{"formula": "IrTa", "sg": "No. 51", "case": "Ir-site Bi (site 2 of 2), 1 out of 12", "xc": "OFR2", "near-Fermi-level density of states (DOS, window half-width ≈ 0.4 eV) [states/eV per atom]": 0.720}
{"formula": "Ba2Ag(BO3)2", "sg": "C2/m", "xc": "DFT-r2SCAN", "one-dimensional r.m.s. amplitude of vibration of silver atoms at 0 K [Å]": 0.038, "one-dimensional r.m.s. amplitude of vibration of barium atoms at 0 K [Å]": 0.038, "one-dimensional r.m.s. amplitude of vibration of boron atoms at 0 K [Å]": 0.055, "one-dimensional r.m.s. amplitude of vibration of oxygen atoms at 0 K [Å]": 0.063}
{"formula": "ordered Sr0.5Ca0.5Te", "sg": "No. 166", "case": "negative charge carriers (e⁻)", "xc": "r²SCAN + spin-orbit coupling", "900 K Seebeck coefficient when doped to 1e+18 carriers per cubic centimeter [uV/K]": -629, "900 K Seebeck coefficient when doped to 1e+19 carriers per cubic centimeter [uV/K]": -431, "900 K Seebeck coefficient when doped to 1e+20 carriers per cubic centimeter [uV/K]": -238, "900 K Seebeck coefficient when doped to 1e+21 carriers per cubic centimeter [uV/K]": -86}
{"formula": "CaRu2AsP", "sg": "I4mm", "xc": "DFT-r2SCAN", "interband ε_2 at 3 eV": 13, "interband ε_2 at 5 eV": 10}
{"formula": "Ca3La4O9", "sg": "R3", "xc": "DFT-HSE06", "calculated direct band gap [eV]": 4.92, "calculated fundamental gap including spin–orbit effects [eV]": 4.89}
{"formula": "C22H34Al2N2", "sg": "P-1", "xc": "DFT-r2SCAN", "non-SOC r2SCAN band gap [eV]": 2.65}
{"formula": "InMnScTe3", "sg": "No. 63", "xc": "r²SCAN+rVV10", "Mn 3d orbital occupancy per atom": 5.5, "band center ε_3d − E_VBM of occupied Mn states [eV]": -3.34, "Sc 3d orbital occupancy per atom": 1.7, "band center ε_3d − E_VBM of occupied Sc states [eV]": -2.34, "In 5s orbital occupancy per atom": 1.9, "band center ε_5s − E_VBM of occupied In states [eV]": -3.58}
{"formula": "CoFePtRh", "sg": "No. 119", "xc": "DFT-r2SCAN", "reflection dip wavelength λ_dip [nm]": 700, "minimum reflectance of the dip [%]": 59}
{"formula": "Ir5SiTa2", "sg": "No. 127", "case": "NSP calculation", "xc": "DFT-r2SCAN", "average volume per atom [A^3/atom]": 15}
{"formula": "MnRhIr6", "sg": "P4/mmm", "xc": "DFT-r2SCAN", "⟨q_Bader⟩(Mn) [e]": 1.01, "⟨q_Bader⟩(Rh) [e]": 0.18, "⟨q_Bader⟩(Ir) [e]": -0.20}
{"formula": "pyrochlore Hf2La2O7", "sg": "No. 227", "case": "valence-band holes", "xc": "HSE06 + spin-orbit coupling", "300 K Seebeck coefficient when doped to 1e+18 carriers per cubic centimeter [uV/K]": 564, "300 K Seebeck coefficient when doped to 1e+19 carriers per cubic centimeter [uV/K]": 368, "300 K Seebeck coefficient when doped to 1e+20 carriers per cubic centimeter [uV/K]": 190, "300 K Seebeck coefficient when doped to 1e+21 carriers per cubic centimeter [uV/K]": 103}
{"formula": "SrBe2N2", "sg": "I4/mcm", "xc": "DFT-r2SCAN", "pressure coefficient of the band gap dE_g/dP [meV/GPa]": 52.2, "calculated volume deformation potential of the band gap a_V [eV]": -5.10, "calculated volume deformation potential of the minimum direct band gap [eV]": -4.79, "bulk modulus [GPa]": 97.7}
{"formula": "Be2(BO3)(OH)·H2O", "sg": "P1", "xc": "r²SCAN+rVV10", "Pugh's ductility index (B/G)": 1.60, "speed of longitudinal sound waves [km/s]": 8.43, "transverse wave speed c_T [km/s]": 4.92, "average acoustic velocity [km/s]": 5.46, "Θ_D [K]": 811, "glass limit of κ_lat [W/m-K]": 2.5}
{"formula": "Au6Mg2Sn", "sg": "No. 12", "xc": "DFT-r2SCAN", "N(E_F) with SOC [per eV per atom]": 0.26}
{"formula": "NaTlOsBr6", "sg": "P-31c", "xc": "r²SCAN+rVV10", "energy above the convex hull [meV/atom]": 75, "E_coh [eV/atom]": 3.02, "volumetric mass density [g/cm³]": 5.24, "formation energy per atom including spin-orbit coupling [eV/atom]": -0.673}
{"formula": "Ba2Mn2F11", "sg": "P32", "xc": "r²SCAN+U", "magnetic moment per atom [μ_B/atom]": 0.5}
{"formula": "Hf2RhSc", "sg": "No. 71", "xc": "DFT-r2SCAN", "PDOS(E_F) of scandium 3d orbitals per eV per atom of Sc": 0.48, "PDOS(E_F) of hafnium 5d orbitals per eV per atom of Hf": 0.63, "PDOS(E_F) of rhodium 4d orbitals per eV per atom of Rh": 0.32}
{"formula": "Tl8SeI3Cl3", "sg": "R-3m", "xc": "r²SCAN+rVV10", "energy above the convex hull [meV/atom]": 69, "E_coh [eV/atom]": 2.79, "volumetric mass density [g/cm³]": 6.35, "formation energy per atom including spin-orbit coupling [eV/atom]": -0.716}
{"formula": "Y6MnSn2S14", "sg": "P3", "case": "at 300 K", "xc": "DFT-r2SCAN", "phonon frequency below which 50% of the heat is carried [cm^-1]": 38, "phonon frequency below which 90% of the heat is carried [cm^-1]": 105}
{"formula": "CuGeSe3", "sg": "No. 12", "xc": "r²SCAN+rVV10", "mean imaginary part of the interband dielectric function from 800 to 2500 nm": 7.0}
{"formula": "Au2ScZn3", "sg": "No. 191", "xc": "DFT-r2SCAN", "density of states at the Fermi energy [per eV per atom]": 0.31}
{"formula": "HgS", "sg": "No. 176", "xc": "r²SCAN + spin-orbit coupling", "remark": "The undoped crystal's own electrons and holes change the coefficient by 10 μV/K or more up to 10¹⁸ per cm³ at 300 K, up to 10¹⁹ at 600 K and up to 10²⁰ at 900 K, and the second set's often at heavier doping and lower temperature too. Those values, of which some even have their sign reversed, hang on the gap, and on giving electrons and holes the same relaxation time. r2SCAN usually makes a gap too narrow. HSE06 gives these bands a gap of 0.67 eV", "thermoelectric power of the undoped crystal at 300 K [uV/K]": -49, "thermoelectric power of the undoped crystal at 600 K [uV/K]": -43, "thermoelectric power of the undoped crystal at 900 K [uV/K]": -48}
{"formula": "β-BeO", "case": "+1% isotropic strain within the (100) plane", "xc": "Tersoff (force field)", "remark": "doubtful: the cell isn't fully relaxed", "E_strained − E_unstrained [meV/atom]": 2.356, "mean biaxial stress (tension positive) [GPa]": 4.286}
{"formula": "Rb2Te5", "sg": "No. 12", "case": "neutral missing Rb atom, 28-site supercell", "xc": "DFT-r2SCAN", "mean radial shift ⟨Δr⟩ of the defect's first neighbours (negative if inward) [Å]": -0.022, "maximum change in position of a host atom [Å]": 0.197}
{"formula": "film of cubic TaN (100) on tetragonal Ba3In2O6 (001)", "xc": "r²SCAN+rVV10", "remark": "this method failed a lab check: work of separation", "interface separation energy [J m-2]": 1.67}
{"formula": "CrF5Sn", "sg": "No. 71", "xc": "r²SCAN+U", "mean local plus induced spin moment per Cr atom [μB]": 3}
{"formula": "AuBiO2", "sg": "No. 12", "xc": "r²SCAN shifted to the HSE06 gap + spin-orbit coupling", "calculated energy difference ΔE (absorption onset minus band gap) [eV]": 0.69, "absorption threshold for vertical transitions at α = 10 μm⁻¹ [eV]": 3.12, "optical absorption coefficient for vertical transitions at a wavelength of 589 nm [per μm]": 0.00, "ideal solar cell efficiency for a 0.5 μm thick absorber with direct absorption only [%]": 10.4}
{"formula": "Ca3Cu2Zn4", "sg": "C2/m", "xc": "DFT-r2SCAN", "bandwidth of hyperbolic dispersion [eV]": 0.00, "mean imaginary part of the interband dielectric function from 800 to 2500 nm": 37}
{"formula": "Im-3m V(110) on F-43m GaN(110)", "xc": "r²SCAN+rVV10", "remark": "this method failed a lab check: work of separation", "interface separation energy [J m-2]": 4.03}
{"formula": "AuBaBi2Ir", "sg": "No. 11", "xc": "r²SCAN+rVV10", "calculated fundamental gap including spin–orbit effects [eV]": 0.00}
{"formula": "Cl7Fe2K2", "sg": "No. 12", "xc": "r²SCAN+U+rVV10", "magnetic moment per atom [μ_B/atom]": 0.0}
{"formula": "LaY7O12", "sg": "C2/c", "case": "N on O's site, site 8f at 0.11 0.13 0.76", "xc": "r²SCAN with HSE06 band edges", "emission FWHM at 300 K for electron capture in charge state 0 [eV]": 0.61}